DFT results

When InSe monolayer supported on Pb(100) is calculated with r2SCAN+rVV10, the unrelaxed work of separation is 0.320 J/m², the spacing is 3.199 Å, the work function of the contact is 3.954 eV and the change of vacuum level on adding the sheet is 0.301 eV. When monolayer GaTe on NiTe2 is calculated with r2SCAN+rVV10, the unrelaxed work of separation is 0.248 J/m², the spacing is 3.664 Å, the work function of the contact is 4.657 eV and the change of vacuum level on adding the sheet is -0.249 eV.